{"formula": "monoclinic Ga2Sn5Y4", "sg": "P2/m", "xc": "r2SCAN", "single-crystal elastic constant C46 [GPa]": 0.5}
{"formula": "Rh2PtCuAl4", "sg": "C222", "xc": "vdW-DF3-opt1", "atomic volume [Å3/atom]": 13.7}
{"formula": "monoclinic BaCo2O7Sn2", "sg": "C2/m", "xc": "r²SCAN+U", "unsigned quadrupole coupling constant (QCC) of Co [MHz]": 100, "highest-frequency Co NQR line [MHz]": 21.4, "electric field gradient Vzz at Sn [×10²¹ V/m²]": -4.93, "EFG asymmetry (Sn)": 0.02}
{"formula": "rhombohedral C3Mo4(11-20) slab", "sg": "R3m", "case": "6.0 Å film", "xc": "LDA", "electronic density of states near the Fermi level (within about 0.2 eV) [states/eV per atom]": 0.630}
{"formula": "rhombohedral Cs3La3Te8U", "sg": "R-3m", "xc": "r²SCAN+rVV10", "average Bader volume of Cs [Å3]": 41.0, "average Bader volume of La [Å3]": 23.9, "average Bader volume of U [Å3]": 23.3, "average Bader volume of Te [Å3]": 52.1}
{"formula": "monoclinic Ba2Br6Cd", "sg": "P2_1/c", "case": "at 300 K", "xc": "r²SCAN+rVV10", "ω at 50% κph accumulation (100 nm grains) [cm^-1]": 24, "ω at 90% κph accumulation (100 nm grains) [cm^-1]": 83}
{"formula": "monoclinic BaCaO12P4", "sg": "P2_1/c", "xc": "r2SCAN", "mean phonon frequency ⟨ω⟩ for Ba atoms [cm^-1]": 95, "mean phonon frequency ⟨ω⟩ for Ca atoms [cm^-1]": 231, "mean phonon frequency ⟨ω⟩ for P atoms [cm^-1]": 639, "mean phonon frequency ⟨ω⟩ for O atoms [cm^-1]": 519}
{"formula": "anticotunnite lithium oxide", "case": "lithium-site rhenium (Re_Li) (3-fold site), 12.5% Re", "xc": "mTASK", "remark": "doubtful: the moment doesn't fit the electron count, so bands are partly filled on this k-mesh", "net magnetic moment of the simulation cell (spin only) [Bohr magnetons]": 1, "largest single-site spin moment (m_max) [Bohr magnetons]": 1.040}
{"formula": "trigonal CaO6OsRa", "sg": "P312", "xc": "r2SCAN", "atomic volume [Å3/atom]": 17.2}
{"formula": "monoclinic Ga3InMg2O12Zn4", "sg": "Pm", "xc": "LDA", "average electron effective mass [mₑ]": 0.22}
{"formula": "triclinic Br3ClGe4O4Zn2", "sg": "P1", "case": "at 4 GPa", "xc": "HSE06", "computed Eg (direct) [eV]": 3.132}
{"formula": "tetragonal Mg4Pt5Ti", "sg": "P4/mmm", "xc": "r2SCAN", "remark": "metallic, and in good metals electrons carry most of the heat", "Pugh's ductility index (B/G)": 2.23, "longitudinal speed of sound [km/s]": 4.37, "speed of sound (transverse waves) [km/s]": 2.32, "average sound speed v_avg [km/s]": 2.59, "ΘD [K]": 309, "minimum lattice thermal conductivity κ_min [W m-1 K-1]": 0.81}
{"formula": "monoclinic In8SSe4Te3", "sg": "Pm", "case": "neutral sulfur antisite on the tellurium site (S_Te) (site 1 of 3), 32-atom cell", "xc": "rVV10", "computed gap between the highest occupied and lowest unoccupied levels [eV]": 0.031}
{"formula": "2H-cuprous ferrite", "xc": "r²SCAN+U", "rms vibrational amplitude of copper along a single axis at T = 298 K [angstrom]": 0.111, "rms vibrational amplitude of iron along a single axis at T = 298 K [angstrom]": 0.073, "rms vibrational amplitude of oxygen along a single axis at T = 298 K [angstrom]": 0.075}
{"formula": "trigonal Ba3Hf2LaO9", "sg": "P-3m1", "xc": "r2SCAN", "magnetization M [Bohr magnetons per atom]": 0.07}
{"formula": "monoclinic PZT 80/20", "sg": "Cm", "case": "titanium vacancy (V_Ti)", "xc": "r²SCAN with HSE06 band edges", "remark": "further charges may be stable", "zero-phonon energy for electron capture at a centre of charge 0 [eV]": 2.84, "Franck–Condon relaxation energy on electron trapping by the 0 charge state [eV]": 1.20, "average vibrational quantum for electron capture by a centre of charge 0 [meV]": 105, "classical energy barrier to non-radiative electron capture by the defect in charge state 0 [eV]": 0.56, "peak emission energy Eem for electron capture at charge 0 (if radiative) [eV]": 1.64, "emission bandwidth at 300 K for electron capture by a center of charge 0 [eV]": 0.85}
{"formula": "orthorhombic Au2KRbSSe", "sg": "Amm2", "xc": "rev-vdW-DF2", "remark": "doubtful: it includes the strain energy of another functional's geometry", "ΔHf [eV/atom]": -0.74}
{"formula": "Ba2MnAlS5", "sg": "Cmc21", "xc": "r²SCAN+rVV10 shifted to the HSE06 gap", "refractive index for 589 nm light polarised parallel to the a-axis": 2.50, "refractive index n along [010] at λ = 589 nm": 2.64, "refractive index along the c axis at 589 nm": 2.51}
{"formula": "orthorhombic sodium trichloride", "sg": "Pnma", "xc": "r2SCAN", "ΔHf [eV/atom]": -1.03}
{"formula": "rhombohedral Br6Cs2ScTl", "sg": "R-3", "xc": "r²SCAN+rVV10", "convex hull distance ΔE_hull [meV/atom]": 25, "E_coh per atom [eV/atom]": 3.53, "volumetric mass density [g/cc]": 4.44, "ΔEf with SOC [eV/atom]": -1.809}
{"formula": "hexagonal AsBHfTi", "sg": "P6_3mc", "case": "on the lattice of HfTiAsP", "xc": "PET-MAD-S 1.6 (machine-learned potential)", "bulk modulus B0 [GPa]": 92}
{"formula": "ThGe", "sg": "P63/mmc", "xc": "r2SCAN", "mean formation energy of a set of vacancies [eV]": 2.86}
{"formula": "monoclinic CdCu2GeS2Se2", "sg": "C2", "xc": "HSE06 + SOC", "carrier concentration n = p in the undoped material at 600 K [cm^-3]": 1.9e+14, "carrier concentration n = p in the undoped material at 900 K [cm^-3]": 2e+16}
{"formula": "Rb2LiCoF6", "sg": "Immm", "xc": "r²SCAN+U", "electron DOS effective mass [mₑ]": 26, "300 K effective density of conduction-band states NC [cm^-3]": 3.3e+21, "splitting between the lowest CB and the next like-spin CB [eV]": 0.15, "hole eff. mass [mₑ]": 30, "hole density-of-states effective mass [mₑ]": 19, "NV (300 K) [cm^-3]": 2.1e+21}